{"formula": "(010) cementite-type Cr3C surface", "case": "terminated by Cr over CrC", "xc": "DFT (r2SCAN)", "outward shift δz of outer Cr atoms with respect to mid-slab [Å]": 0.08}